Calculated properties

At the strained cells' levels (r2SCAN, without spin-orbit coupling) level, Cd4BeS5 [I-4] shows a deformation potential constant for holes of 1.2 eV.